Simulation summary

SbTaO4 [Cmc21] by mBJ (remark: doubtful) -> hole eff. mass (directional harmonic avg.) 2.474 m0
C12H4N2O2 [P-1] by r²SCAN+D3(BJ) (remark: doubtful: the gap is so narrow that the bands may be inverted) -> hole eff. mass (directional harmonic avg.) 3.139 m0
Sr2Ca6Si3Ge [Pm] by r2SCAN -> hole eff. mass (directional harmonic avg.) 0.502 m0, mixing enthalpy with respect to Pmc21 SrCa3Ge2 and Pmc21 SrCa3Si2 -0.235 meV per atom
NbVO5 [P4/nmm] by r2SCAN (remark: doubtful) -> hole eff. mass (directional harmonic avg.) 2.026 m0
Cd6HgSe3Te4 [R3m] by r2SCAN -> hole eff. mass (directional harmonic avg.) 0.179 m0
K4InBr4Cl [I4/m] by r²SCAN+D3(BJ) -> hole eff. mass (directional harmonic avg.) 1.224 m0
MoCl6 [P-31m], pressurized to 1 GPa by LDA -> hole eff. mass (directional harmonic avg.) 1.946 m0
dibarium trisilicate [P21], (001) biaxial strain, ε = +0.75% by HSEsol+SOC (remark: doubtful) -> hole eff. mass (directional harmonic avg.) 4.902 m0